triclinic C₂₀H₁₃N₃OS (P1̄) by r²SCAN+rVV10 -> average C Bader charge 0.14 e, average O Bader charge -1.16 e, average N Bader charge -1.32 e, average S Bader charge 1.49 e